Q: What does DFT-r2SCAN give for VNp₃Na₄S₈ (space group R3̄m)?
A: The field gradient Vzz (V) is -0.82 ×10²¹ V/m², the field gradient's asymmetry (V) is 0.00, the quadrupole coupling size (V) is 1.04 MHz and the highest NQR line (V) is 0.222 MHz.